InGa7Sb8 in F-43m, interstitial F
functional: r²SCAN
binding energy of one added F atom: 2.33 eV
volume that one added F atom takes up: 2.1 Å³
change of the cell's net moment with one F atom added: 0.00 μB